Simulation summary

r2SCAN+rVV10, averaged at 300 K run on In2S3 in R-3c finished: average effective mass of holes = 0.98 m_e